Calculated properties

Formula; Symmetry; System; Method; Remark; Result
amorphous Ga2O3; -; holes trapped by the film itself, mean over sites; HSE06; "this method failed its lab check; a learned potential made the glass"; "(2+/+) charge transition level above the VBM 1.37 eV; (2+/+) charge transition level below the CBM 2.38 eV; (+/0) charge transition level above the VBM 0.84 eV; donor ionization energy (+/0) 2.91 eV; (2+/0) charge transition level above the VBM 1.11 eV; (2+/0) charge transition level below the CBM 2.64 eV"
CaYNiS₃; Cmcm; -; r2SCAN; -; Fermi-level density of states 0.33 per eV per atom
Ta₂V₃Si; R-3m; -; r2SCAN; -; incompressibility 207 GPa
Zr₂CrAl₃; P6₃/mmc; -; r2SCAN; -; "C11 228 GPa; C12 55.5 GPa; C13 60.7 GPa; C33 232 GPa; C44 96.2 GPa"
Cd₅OTe₄; I-4m2; uniaxially strained by -3.6% along [001]; r2SCAN; -; effective mass of electrons 0.09 m₀
ZnMo₂O₄; P1; -; r2SCAN+U; -; "C44 54.2 GPa; C55 49.8 GPa; C66 44.4 GPa; C14 -4.1 GPa; C15 1.0 GPa; C16 -4.6 GPa"
zinc silicon nitride; R3m; P = 20 GPa; HSE06+D3(BJ); -; theoretical VBM–CBM gap 2.08 eV
P63mc ZnO(10-10) on P21/c BaO2H2(001); -; -; r2SCAN+rVV10; -; "ideal work of separation 1.26 J/m^2; shortest interatomic distance across the interface 1.81 Å; interface dipole 1.79 eV"
La₃CrS₆; Pnnm; -; r2SCAN; -; incompressibility 78 GPa
CdBe₄S₂Se₃; Imm2; uniaxially strained by +1.5% along [010]; PBEsol; -; "E(ε) − E(0) 1.397 meV atom⁻¹; tension-positive uniaxial stress 1.681 GPa"
Fe3Co3Ge2; Pmmm; -; r2SCAN; -; "avg. Bader vol. (Fe) 10.7 Å3; avg. Bader vol. (Co) 11.4 Å3; avg. Bader vol. (Ge) 13.3 Å3"
YAgO₂; P6₃/mmc; P = 8 GPa; SOGGA11-X; -; theoretical direct band gap 6.389 eV
CrCu₇; Fm-3m; -; MACE-MPA-0 (machine-learned potential); without LO-TO splitting; top zone-centre optical mode 257 1/cm
Cu₂HgSiTeS₃; Cm; holes; r2SCAN+SOC; The undoped crystal's own electrons and holes change the coefficient by 10 μV/K or more up to 10¹⁸ per cm³ at 600 K and up to 10¹⁹ at 900 K, and the second set's often at heavier doping and lower temperature too. Those values, of which some even have their sign reversed, hang on the gap, and on giving electrons and holes the same relaxation time. r2SCAN usually makes a gap too narrow. HSE06 gives these bands a gap of 1.21 eV; "thermopower at 300 K for a doping level of 1e+18 cm⁻³ 603 μV/K; thermopower at 300 K for a doping level of 1e+19 cm⁻³ 406 μV/K; thermopower at 300 K for a doping level of 1e+20 cm⁻³ 215 μV/K; thermopower at 300 K for a doping level of 1e+21 cm⁻³ 76 μV/K"
CaIn₂P₂; P6₃/mmc; N substitutional on P, at the defect's most favorable μ limit; r2SCAN with HSE06 band edges; -; "defect formation energy at the valence band maximum (q = 0) 1.40 eV; defect formation energy at the valence band maximum (q = -1) 2.40 eV; defect formation energy at the valence band maximum (q = -2) 3.50 eV"
GaSbSe; P-3m1; -; r2SCAN+rVV10; -; "mass density 5.29 g/cm3; decomposition energy (negative if stable) 58 meV atom⁻¹; cohesive energy Ec 3.24 eV/atom"
Y₇Sc; Fm-3m; -; r2SCAN; -; interstitial electron count per f.u. 0.64
tellurium(VI) oxide; C2/m; -; r2SCAN+rVV10; -; "m* of holes at 32° from the normal to (001) 2.1 m₀; mh* along b 5.2 m₀; mh* (32° from a) 9.3 m₀"
CaCu₂GaAl; P4/nmm; -; r2SCAN; -; E_form -0.28 eV/atom
BaTiN₂; P4/nmm; -; r2SCAN; -; "mass density 5.54 g/cm3; decomposition energy (negative if stable) -117 meV atom⁻¹; cohesive energy Ec 5.59 eV/atom"
BaCa₂PSb; P4mm; -; PBEsol; -; "lowest Γ-point phonon frequency excluding acoustic modes (imaginary reported as negative) 55.21 1/cm; mean electronic dielectric constant ε∞ 7.344; mean long-wavelength refractive index 2.710"
Zr₁₀Al₆O; P-31m; (0001) face, a half-occupied layer of Zr termination above Zr₃Al₃; r2SCAN; -; direction-averaged surface stress (tensile positive) 2.1 N/m
ordered PbSe₀.₂S₀.₈; C2/m; -; r2SCAN+rVV10; -; "Pb 6s orbital occupancy per atom 1.9; DOS-weighted average of E − E_VBM over occupied Pb 6s states -7.48 eV; Pb 6p orbital occupancy per atom 1.5; Se 4p orbital occupancy per atom 4.6; DOS-weighted average of E − E_VBM over occupied Se 4p states -2.56 eV; S 3p orbital occupancy per atom 4.7"
ZrFeCoP₂; I-4m2; -; r2SCAN; -; "average iron spin moment with its induced spin polarisation included 1.22 Bohr magnetons; average cobalt spin moment with its induced spin polarisation included 0.43 Bohr magnetons"
Rh₂BiSb; Pmn2₁; -; r2SCAN+rVV10; -; "mass density 11.53 g/cm3; decomposition energy (negative if stable) 8 meV atom⁻¹; cohesive energy Ec 4.61 eV/atom; DOS at EF 0.37 per eV per atom"
BaCo2(PO4)2; R-3; -; r2SCAN+U; -; "rms displacement of O along c at 298 K 0.096 Å; square root of the mean-square displacement (MSD) of O along an axis normal to c at 298 K 0.082 Å"
Sr₄GdBiO₈; P2/m; -; HSE06; -; theoretical VBM–CBM gap 1.25 eV
KZn₄P₂As; P4/mmm; in the RbZn₄P₂As lattice; HSE06; -; "avg. NN distance rNN 2.605 Å; K-site bond length averaged over the 20 nearest neighbours 3.900 Å"
V₂RuPt; Cmmm; -; PBEsol+DMFT at 600 K with a fixed double counting; -; DMFT magnetic-ion character of the band-edge states (lesser of the two edge values, 0 if there is no gap or a broad band defines it) 0.00 %
CaV₂As₂; I4/mmm; -; r2SCAN; -; "Re(ε) at 633 nm 5.5; imaginary part of the dielectric function at 633 nm 13"
SrMgCoGa₂; P4/mmm; -; SOGGA; -; "density of states N(E) averaged over approximately EF ± 0.4 eV 0.585 states/eV per atom; spin polarization near the Fermi level 0.75 %"
BaSnO₂; Pmmn; -; sX-LDA; -; theoretical VBM–CBM gap 1.73 eV